Computed values

formula & symmetry & functional & result \\
\hline
MgNi4Zn8 & I4/mmm & r²SCAN & cell volume 348.4 Å³; number of formula units Z 2 \\
CoAl$_4$ & Ccce & PET-OMat-S (machine-learned potential) & cell volume (Z = 4) 328.8 Å³; volume per atom 16.44 Å³ \\